Formula	Symmetry	Method	Result
MoSnS₄	R3m, no. 160	LDA	cell volume (hexagonal axes, Z = 3) 339.1 Å³
TmCuZnS3	R3m	r2SCAN+rVV10	cell volume (hexagonal axes) 348.3 Å³; number of formula units Z 3; volume per atom 19.35 Å³